Simulation summary

According to r²SCAN, Sc2Fe2C3 (C2/m) has an energy above the convex hull of 86 meV/atom, a cohesive energy E_c of 6.04 eV/atom, a N(E_F) of 0.24 per eV per atom, a Sommerfeld constant without mass enhancement of 3.99 mJ/(mol K²) and a ρ_calc of 4.91 g/cm³. According to PBEsol+DMFT, GdNi₂P₂ (#139) (+0.8% uniaxial strain along [100]) has a γ_el of 4.400 mJ/(mol K²). According to r²SCAN, EuGa₂ (#191) has an energy above the convex hull of 0.0 meV/atom, a cohesive energy E_c of 3.26 eV/atom, a N(E_F) of 0.95 per eV per atom, a Sommerfeld constant without mass enhancement of 6.69 mJ/(mol K²) and a ρ_calc of 6.79 g/cm³. According to r²SCAN, AgCu₆Zn₁₂ (#148) has an energy above the convex hull of 52 meV/atom, a cohesive energy E_c of 2.37 eV/atom, a N(E_F) of 0.23 per eV per atom, a Sommerfeld constant without mass enhancement of 10.3 mJ/(mol K²) and a ρ_calc of 8.48 g/cm³. At the r²SCAN level, In₄MgMnS₈ (#160) shows a S_vib at 50 K of 46 J/(mol K), a S_vib at 100 K of 140 J/(mol K), a S_vib at 200 K of 309 J/(mol K), a S_vib at 298 K of 433 J/(mol K), a S_vib at 600 K of 665 J/(mol K) and a S_vib at 1000 K of 841 J/(mol K). According to r²SCAN, Au₃Ga₆La₂ (#189) has an energy above the convex hull of 54 meV/atom, a cohesive energy E_c of 3.84 eV/atom, a N(E_F) of 0.49 per eV per atom, a Sommerfeld constant without mass enhancement of 12.9 mJ/(mol K²), a ρ_calc of 9.26 g/cm³ and a ΔE_f with SOC of -0.671 eV/atom. At the GGA-PBEsol level, AlInO₇Si₂ (#5) shows a coefficient of linear expansion at 300 K averaged over the three principal axes of 3.287 ppm/°C, a Grüneisen parameter at 300 K of 0.661, a C_p(300 K) of 181.3 J/(mol K), a standard entropy at 298.15 K of 166.4 J/(mol K), an orientationally averaged electronic relative permittivity ε_r,∞ of 3.356 and a direction-averaged n(0) of 1.832. At the r²SCAN level, Nb2MoCo (P4/mmm) shows an energy above the convex hull of 33 meV/atom, a cohesive energy E_c of 5.90 eV/atom, a N(E_F) of 0.54 per eV per atom, a Sommerfeld constant without mass enhancement of 5.12 mJ/(mol K²) and a ρ_calc of 9.01 g/cm³. At the r²SCAN level, Ag₂MgS₄Te (#74) shows an energy above the convex hull of 76 meV/atom, a cohesive energy E_c of 3.10 eV/atom, a N(E_F) of 0.06 per eV per atom, a Sommerfeld constant without mass enhancement of 1.04 mJ/(mol K²), a ρ_calc of 5.21 g/cm³ and a ΔE_f with SOC of -0.404 eV/atom. According to r²SCAN, Al₄Co₅In (#123) has an energy above the convex hull of 65 meV/atom, a cohesive energy E_c of 4.41 eV/atom, a N(E_F) of 0.25 per eV per atom, a Sommerfeld constant without mass enhancement of 6.0 mJ/(mol K²) and a ρ_calc of 7.08 g/cm³. According to r²SCAN, Cs₂Cu₃F₁₂La (#166) has an energy above the convex hull of 36 meV/atom, a cohesive energy E_c of 4.22 eV/atom, a N(E_F) of 0.04 per eV per atom, a Sommerfeld constant without mass enhancement of 1.6 mJ/(mol K²) and a ρ_calc of 4.84 g/cm³. At the GGA-PBEsol level, Nb (Im-3m) shows a coefficient of linear expansion at 300 K averaged over the three principal axes of 7.405 ppm/°C, a Grüneisen parameter at 300 K of 1.711, a C_p(300 K) of 25.09 J/(mol K) and a standard entropy at 298.15 K of 35.54 J/(mol K). Measurements on it find a linear thermal expansion coefficient of 7.1 10⁻⁶/K (bcc, 291 to 373 K), a Grüneisen parameter of 1.7, a heat capacity of 24.5 J/(mol K) (298 K) and a standard entropy of 36.55 J/(mol K) (A2 (bcc), 298 K). According to r²SCAN, CeNi₂Sn (#51) has an energy above the convex hull of 48 meV/atom, a cohesive energy E_c of 4.60 eV/atom, a N(E_F) of 1.31 per eV per atom, a Sommerfeld constant without mass enhancement of 12.32 mJ/(mol K²), a ρ_calc of 8.28 g/cm³ and a ΔE_f with SOC of -0.472 eV/atom. At the r²SCAN level, Ga₄Ti₃Zn (#53) shows an energy above the convex hull of 68 meV/atom, a cohesive energy E_c of 3.77 eV/atom, a N(E_F) of 0.48 per eV per atom, a Sommerfeld constant without mass enhancement of 9.04 mJ/(mol K²) and a ρ_calc of 6.57 g/cm³. At the r2SCAN+rVV10 level, As₄CdGeIn₂ (#121) shows a S_vib at 50 K of 47.2 J/(mol K), a S_vib at 100 K of 117.6 J/(mol K), a S_vib at 200 K of 227.2 J/(mol K), a S_vib at 298 K of 300.0 J/(mol K), a S_vib at 600 K of 436.0 J/(mol K) and a S_vib at 1000 K of 536.8 J/(mol K). At the r²SCAN level, La4Ir2Au (Pnma) shows an energy above the convex hull of 0.0 meV/atom, a cohesive energy E_c of 5.59 eV/atom, a N(E_F) of 0.62 per eV per atom, a Sommerfeld constant without mass enhancement of 10.15 mJ/(mol K²), a ρ_calc of 9.26 g/cm³ and a ΔE_f with SOC of -0.795 eV/atom. According to r²SCAN, CuRhSr (#12) has an energy above the convex hull of 59 meV/atom, a cohesive energy E_c of 3.86 eV/atom, a N(E_F) of 0.56 per eV per atom, a Sommerfeld constant without mass enhancement of 3.93 mJ/(mol K²) and a ρ_calc of 6.58 g/cm³. At the PBEsol+DMFT level, TiVN2 (R-3m) (-2.25% biaxial strain in the (0001) plane) shows a γ_el of 8.328 mJ/(mol K²). At the r²SCAN level, FeGaGe (#70) shows an energy above the convex hull of 107 meV/atom, a cohesive energy E_c of 3.76 eV/atom, a N(E_F) of 0.47 per eV per atom, a Sommerfeld constant without mass enhancement of 3.36 mJ/(mol K²) and a ρ_calc of 7.53 g/cm³. At the r²SCAN level, La₄NZn₂ (#12) shows an energy above the convex hull of 52 meV/atom, a cohesive energy E_c of 3.96 eV/atom, a N(E_F) of 0.76 per eV per atom, a Sommerfeld constant without mass enhancement of 12.46 mJ/(mol K²) and a ρ_calc of 6.36 g/cm³. At the r²SCAN level, BiCaO₆Sr₂ (#148) shows an energy above the convex hull of 98 meV/atom, a cohesive energy E_c of 4.72 eV/atom, a N(E_F) of 0.65 per eV per atom, a Sommerfeld constant without mass enhancement of 15.2 mJ/(mol K²), a ρ_calc of 5.69 g/cm³ and a ΔE_f with SOC of -2.171 eV/atom. According to r²SCAN, Ag₂Co₂La₅ (#64) has an energy above the convex hull of 115 meV/atom, a cohesive energy E_c of 3.91 eV/atom, a N(E_F) of 0.80 per eV per atom, a Sommerfeld constant without mass enhancement of 17.01 mJ/(mol K²) and a ρ_calc of 7.14 g/cm³. According to r2SCAN+U, ordered inverse spinel Mg₂MnO₄ has an isochoric heat capacity C_V at T = 50 K of 5.6 J/(mol K), an isochoric heat capacity C_V at T = 100 K of 30.1 J/(mol K), an isochoric heat capacity C_V at T = 200 K of 88.2 J/(mol K), an isochoric heat capacity C_V at T = 298 K of 123.2 J/(mol K), an isochoric heat capacity C_V at T = 600 K of 158.9 J/(mol K) and an isochoric heat capacity C_V at T = 1000 K of 168.7 J/(mol K). At the r2SCAN+U level, TlFe3(SO4)2(OH)6 (R-3m) shows an isochoric heat capacity C_V at T = 50 K of 70 J/(mol K), an isochoric heat capacity C_V at T = 100 K of 166 J/(mol K), an isochoric heat capacity C_V at T = 200 K of 304 J/(mol K), an isochoric heat capacity C_V at T = 298 K of 395 J/(mol K), an isochoric heat capacity C_V at T = 600 K of 520 J/(mol K) and an isochoric heat capacity C_V at T = 1000 K of 575 J/(mol K). At the r²SCAN level, Al₅FeRh₆ (#65) shows an energy above the convex hull of 5 meV/atom, a cohesive energy E_c of 5.62 eV/atom, a N(E_F) of 0.24 per eV per atom, a Sommerfeld constant without mass enhancement of 7.0 mJ/(mol K²) and a ρ_calc of 8.45 g/cm³. At the r²SCAN level, NNiSiY (#129) shows a lowest zone-center optical phonon frequency (negative if imaginary) of 137.9 cm-1, a coefficient of linear expansion at 300 K averaged over the three principal axes of 8.680 ppm/°C, a Grüneisen parameter at 300 K of 1.642, a C_p(300 K) of 83.92 J/(mol K) and a standard entropy at 298.15 K of 86.96 J/(mol K). According to r2SCAN+U, CaMnO₆Ti₂ (#105) has a S_vib at 50 K of 7 J/(mol K), a S_vib at 100 K of 38 J/(mol K), a S_vib at 200 K of 115 J/(mol K), a S_vib at 298 K of 185 J/(mol K), a S_vib at 600 K of 336 J/(mol K) and a S_vib at 1000 K of 458 J/(mol K). According to r²SCAN, CuLi₇Si₂ (#62) has an energy above the convex hull of 3 meV/atom, a cohesive energy E_c of 2.67 eV/atom, a N(E_F) of 0.18 per eV per atom, a Sommerfeld constant without mass enhancement of 4.1 mJ/(mol K²) and a ρ_calc of 1.87 g/cm³. At the r²SCAN level, H₆RhY (#166) shows a standard entropy at 298.15 K of 106.72 J/(mol K). At the r²SCAN level, Ca3Sc2HfAs6 (C2/m) shows an energy above the convex hull of 64 meV/atom, a cohesive energy E_c of 4.51 eV/atom, a N(E_F) of 0.35 per eV per atom, a Sommerfeld constant without mass enhancement of 9.8 mJ/(mol K²), a ρ_calc of 5.01 g/cm³ and a ΔE_f with SOC of -1.351 eV/atom. At the PBEsol+DMFT level, CoRhTaZn (#216) (+3.6% biaxial strain in the (110) plane) shows a γ_el of 10.840 mJ/(mol K²). At the PBEsol+DMFT level, Al₂LuNi (#63) shows a γ_el of 3.924 mJ/(mol K²).